Computed values

When Zn<sub>3</sub>GaRhO<sub>6</sub> in #160 is calculated with r2SCAN meta-GGA, the energy above hull is 32 meV/atom, the cohesive energy is 4.27 eV/atom and the density is 6.27 g/cm³.
We ran r2SCAN meta-GGA on AuF<sub>4</sub> in #43 (T = 300 K) and found that its cubic forces at classical thermal displacements percent of harmonic is 19, its four phonon percent of heat carrying phonons scattering is 23 and its tunnelling percent of conductivity is 17.
When SrY3Ir in P21/m is calculated with r2SCAN meta-GGA, the nearest neighbours (Y–Ir) is 2.85 Å and the nearest neighbours (Sr–Y) is 3.67 Å.
We ran DFT-LDA on CoPd in #187 and found that its density of states within about 0.4 eV of the Fermi level is 1.155 states/eV per atom, its spin polarisation near the Fermi level is -55.43 % and its largest spin moment on one atom is 1.944 μB. As measured, CoPd (phase not stated) has an ordered moment of 2 μB (for Co, neutron diffraction).
We ran r2SCAN meta-GGA on SrLaO<sub>2</sub>(O<sub>2</sub>) in #8 and found that its hole mass (at 16° from the normal to the ab plane) is 2.0 m_e, its hole mass (at 16° from a) is 4.3 m_e and its hole mass (along b) is 6.6 m_e.
We ran r2SCAN+rVV10 on Cd<sub>2</sub>Zn<sub>2</sub>TeSe<sub>3</sub> in #5 (T = 300 K) and found that its frequency below which heat is carried in 100 nm grains (50%) is 38 cm-1 and its frequency below which heat is carried in 100 nm grains (90%) is 102 cm-1.
When Cd<sub>2</sub>Be<sub>2</sub>S<sub>3</sub>Se in #160 (-1.5% uniaxial strain parallel to [1-100]) is calculated with DFT (PBEsol), the lowest optical phonon at the zone centre (negative if imaginary) is 32.33 cm⁻¹, the mean electronic relative permittivity is 6.171 and the long-wavelength refractive index (mean over directions) is 2.484.
We ran r2SCAN meta-GGA on Fe<sub>2</sub>TaGe in #225 and found that its shear modulus is 99.9 GPa, its Young's modulus is 256 GPa, its Poisson ratio is 0.28, its density is 11.6 g/cm³, its hydrostatic bulk modulus is 194 GPa and its universal anisotropy index is 0.13.
We ran r2SCAN+SOC on hole-type charge carriers in Ba<sub>2</sub>ZnAsN in #11 (remark: The undoped crystal's own electrons and holes change the coefficient by 10 μV/K or more up to 10¹⁸ per cm³ at 900 K, and the second set's often at heavier doping and lower temperature too. Those values hang on the gap, and on giving electrons and holes the same relaxation time. r2SCAN usually makes a gap too narrow. HSE06 gives these bands a gap of 1.31 eV) and found that its highest power factor over relaxation time (300 K) is 12 ×10¹⁰ W/(m K² s), its highest power factor over relaxation time (600 K) is 22 ×10¹⁰ W/(m K² s) and its highest power factor over relaxation time (900 K) is 29 ×10¹⁰ W/(m K² s).
We ran r2SCAN+U on Sr<sub>3</sub>CaMnTi<sub>3</sub>O<sub>12</sub> in #28 and found that its electrons per atom (filled shells, Mn 3d) is 4.8, its band centre from the valence band top (filled shells, Mn 3d) is -4.14 eV, its electrons per atom (filled shells, Ti 3d) is 1.9, its band centre from the valence band top (filled shells, Ti 3d) is -3.34 eV, its electrons per atom (filled shells, O 2p) is 5.1 and its band centre from the valence band top (filled shells, O 2p) is -2.28 eV.
When ScSbSe3 in P21/m is calculated with rVV10, the lowest optical phonon at the zone centre (negative if imaginary) is 48.69 cm⁻¹.
We ran r2SCAN meta-GGA on ThRh2Ge2 in I4/mmm and found that its states at Fermi level with spin-orbit coupling is 0.64 per eV per atom.
We ran HSE06 with r2SCAN's spin-orbit shift on ZrNBr on WSi2N4 and found that its computed lower sheet's gap is 2.730 eV and its computed upper sheet's gap is 2.579 eV.
When Cs<sub>2</sub>Pt(CN)<sub>4</sub>Br<sub>2</sub> in #15 is calculated with r2SCAN meta-GGA, the elastic constant (C44) is 5.7 GPa, the elastic constant (C55) is 1.7 GPa, the elastic constant (C66) is 1.9 GPa, the elastic constant (C15) is 1.0 GPa, the elastic constant (C25) is 2.4 GPa and the elastic constant (C35) is 4.1 GPa.
When the Zn<sub>Cu</sub> defect in stannite-type Cu<sub>2</sub>ZnGeSe<sub>4</sub> is calculated with HSE06 hybrid DFT, the transition level above valence band (+1/0) is 0.93 eV and the transition level below conduction band (+1/0) is 0.00 eV.
When Be<sub>2</sub>IrO<sub>4</sub> in #122 is calculated with r2SCAN meta-GGA, the largest atomic moment is 1.28 μB, the magnetisation is 0.00 T and the lead of parallel spins over the best other order is -14 meV per magnetic atom.
We ran r2SCAN meta-GGA on ZrTiAs<sub>2</sub>Te<sub>2</sub> in #44 and found that its nearest neighbours (As–As) is 2.62 Å, its nearest neighbours (Ti–As) is 2.73 Å, its nearest neighbours (Zr–As) is 2.82 Å and its nearest neighbours (Ti–Te) is 2.86 Å.
We ran r2SCAN+rVV10 on SrLaO<sub>2</sub>I in #63 and found that its elastic constant (C44) is 10.7 GPa, its elastic constant (C55) is 34.9 GPa and its elastic constant (C66) is 10.2 GPa.
We ran r2SCAN meta-GGA on Ti<sub>4</sub>CrSb<sub>2</sub> in #140 and found that its bulk modulus is 77 GPa.
When La4Zn2GaAl in R-3m is calculated with r2SCAN meta-GGA, the elastic constant (C11) is 92.2 GPa, the elastic constant (C12) is 33.5 GPa, the elastic constant (C13) is 25.9 GPa, the elastic constant (C33) is 98.7 GPa, the elastic constant (C44) is 23.3 GPa and the elastic constant (C14) is -8.7 GPa.
We ran r2SCAN meta-GGA on Zr<sub>3</sub>Au<sub>4</sub>Ge<sub>4</sub> in #6 and found that its states at Fermi level with spin-orbit coupling is 0.18 per eV per atom.
We ran r2SCAN meta-GGA on Ti<sub>2</sub>Ta<sub>4</sub>Ge<sub>3</sub>C<sub>3</sub> in #15 and found that its plasma frequency is 4.28 eV, its rms Fermi velocity is 4.24 ×10⁵ m/s, its resistivity times mean free path is 13.3 ×10⁻¹⁶ Ω m², its lowest plasma frequency is 3.29 eV, its highest plasma frequency is 4.77 eV and its resistivity times mean free path along best axis is 11.0 ×10⁻¹⁶ Ω m².
We ran r2SCAN+rVV10 on Rb<sub>2</sub>Y<sub>2</sub>PaTe<sub>6</sub> in #12 and found that its magnetisation is 0.027 T.
When Ca<sub>3</sub>Pd<sub>7</sub>Si<sub>4</sub> in #12 is calculated with r2SCAN meta-GGA, the interband ε2 (3 eV) is 9.2 and the interband ε2 (5 eV) is 5.1.